{"compound": "V6Mn5Ge", "space_group": "Immm", "method": "r²SCAN", "n(Ge 4p) per atom summed over filled states": 3.4, "occupied Ge 4p band centre relative to EF [eV]": -3.67}
{"compound": "GdAgRb2Cl6", "space_group": "Fm-3m", "method": "r2SCAN+rVV10", "n(Rb 4p) per atom summed over filled states": 6.0, "barycentre of the filled part of the Rb 4p band referenced to the valence band edge Ev [eV]": -10.12, "n(Ag 4d) per atom summed over filled states": 9.9, "barycentre of the filled part of the Ag 4d band referenced to the valence band edge Ev [eV]": -1.62, "n(Gd 5d) per atom summed over filled states": 1.7, "n(Gd 4f) per atom summed over filled states": 7.1}
{"compound": "VCrSe4", "space_group": "P-6m2", "method": "r2SCAN+rVV10", "n(Cr 3d) per atom summed over filled states": 5.0, "barycentre of the filled part of the Cr 3d band referenced to the valence band edge Ev [eV]": -2.24, "n(V 3d) per atom summed over filled states": 3.8, "barycentre of the filled part of the V 3d band referenced to the valence band edge Ev [eV]": -2.13, "n(Se 4p) per atom summed over filled states": 4.3, "barycentre of the filled part of the Se 4p band referenced to the valence band edge Ev [eV]": -3.01}
{"compound": "Ti3V3N", "space_group": "Fd-3m", "method": "r²SCAN", "n(Ti 3d) per atom summed over filled states": 2.8, "occupied Ti 3d band centre relative to EF [eV]": -1.49, "n(V 3d) per atom summed over filled states": 4.0, "occupied V 3d band centre relative to EF [eV]": -1.23, "n(N 2p) per atom summed over filled states": 4.2, "occupied N 2p band centre relative to EF [eV]": -4.70}
{"compound": "Sn4Au3PtCa2", "space_group": "P-4m2", "method": "r²SCAN", "n(Sn 5p) per atom summed over filled states": 3.1, "occupied Sn 5p band centre relative to EF [eV]": -3.31}
{"compound": "Ir2Cu3Zn3", "space_group": "Pmmm", "method": "r²SCAN", "n(Ir 5d) per atom summed over filled states": 8.5, "occupied Ir 5d band centre relative to EF [eV]": -2.86, "n(Cu 3d) per atom summed over filled states": 9.8, "occupied Cu 3d band centre relative to EF [eV]": -3.10, "n(Zn 3d) per atom summed over filled states": 10, "occupied Zn 3d band centre relative to EF [eV]": -7.52}
{"compound": "6H-cesium nickel fluoride", "method": "r2SCAN+U", "n(Cs 5p) per atom summed over filled states": 5.9, "barycentre of the filled part of the Cs 5p band referenced to the valence band edge Ev [eV]": -4.69, "n(Ni 3d) per atom summed over filled states": 8.1, "barycentre of the filled part of the Ni 3d band referenced to the valence band edge Ev [eV]": -1.74, "n(F 2p) per atom summed over filled states": 5.8, "barycentre of the filled part of the F 2p band referenced to the valence band edge Ev [eV]": -2.15}
{"compound": "Y2ScIrGa3Ge2", "space_group": "Amm2", "method": "r²SCAN", "n(Y 4d) per atom summed over filled states": 2.2, "occupied Y 4d band centre relative to EF [eV]": -3.08, "n(Sc 3d) per atom summed over filled states": 1.8, "occupied Sc 3d band centre relative to EF [eV]": -2.40, "n(Ir 5d) per atom summed over filled states": 8.0, "occupied Ir 5d band centre relative to EF [eV]": -3.30}